1. paraelectric Al2BaO4: DFT-r2SCAN strongest infrared line 842 cm-1, strongest infrared line's intensity 1364 km/mol, total infrared intensity 4233 km/mol, highest polar longitudinal frequency 980 cm-1
2. hexagonal Pd2Ge: HSE06 with spin–orbit coupling undoped conductivity over relaxation time (300 K) 550 ×10¹⁸ per Ω m s, undoped conductivity over relaxation time (600 K) 550 ×10¹⁸ per Ω m s, undoped conductivity over relaxation time (900 K) 550 ×10¹⁸ per Ω m s
3. CuCs2Br2Cl2 in Cmce: r²SCAN+rVV10 energy above hull 0.0 meV/atom, cohesive energy 3.18 eV/atom, density 4.06 g/cm³
4. V4CaSr3O12 in P2/m: r²SCAN+U field gradient Vzz (Ca) 1.40 ×10²¹ V/m², field gradient's asymmetry (Ca) 0.86, quadrupole coupling size (Ca) 1.38 MHz, highest NQR line (Ca) 0.272 MHz
5. In6TiHf5 in Immm: DFT-r2SCAN mean Bader charge (Hf) 0.79 e, mean Bader charge (Ti) 0.85 e, mean Bader charge (In) -0.80 e
6. Mo(110)/4H-SiC(0001) interface with P on the Si site, 1.22×10¹⁴ atoms/cm²: DFT-HSE06 (remark: the reference site may not be converged; a lone dopant may differ; an idealized interface; the same calculation in r2SCAN failed its lab check on Si and Ge) segregation energy (from the interior of 4H-SiC) -1.93 eV
7. Cs3CO3F in R-3c: r²SCAN+rVV10 volume 21.8 Å³ per atom
8. Ca3CoScO6 in R-3c: r²SCAN+U gap slope with pressure 5.0 meV/GPa, calculated gap slope with log volume -0.70 eV, calculated least direct gap slope with log volume -1.06 eV, hydrostatic bulk modulus 141 GPa
9. Bi2Ba3TeO9 in P-3c1: DFT-r2SCAN formation energy -2.10 eV per atom
10. Ga2MgSiN4 in I-42m, C dopant on a N site: r²SCAN with HSE06 band edges emission width at 300 K (electron capture at charge 0) 0.54 eV
11. Mg6PtAg in R-3m: DFT-r2SCAN shear modulus 28.2 GPa, Young's modulus 74.1 GPa, Poisson ratio 0.31, density 5.07 g/cm³, hydrostatic bulk modulus 66.2 GPa, universal anisotropy index 6.6
12. AlS in P63/mmc: DFT-r2SCAN net magnetic moment 0.00 μB per atom
13. InSbO4 in P21/c, Si dopant on a Sb site, in the growth limit that most favours this defect: r²SCAN with HSE06 band edges formation energy with Fermi level in mid gap 3.11 eV
14. In5N3P2 in R3m: DFT-PBEsol elastic constant C33 182.8 GPa, elastic constant C44 30.67 GPa, Poisson's ratio (Hill average) 0.330, Vickers hardness (empirical estimate) 5.445 GPa, longitudinal speed of sound in a polycrystal 4.900 km/s, transverse speed of sound in a polycrystal 2.469 km/s
15. Sr2B5O9(OH)·H2O in P1: DFT-r2SCAN switching barrier upper bound 399 meV/atom, polar well depth upper bound 147 meV/atom, ideal switching field upper bound 673 MV/cm, non-polar reference's energy above the crystal 147 meV/atom
16. La2Rh2In in P4/mbm: DFT-r2SCAN states at the Fermi level per eV per atom of its element (La 5d) 0.50, states at the Fermi level per eV per atom of its element (La 4f) 0.071, states at the Fermi level per eV per atom of its element (Rh 4d) 0.38, states at the Fermi level per eV per atom of its element (In 5s) 0.048, states at the Fermi level per eV per atom of its element (In 5p) 0.45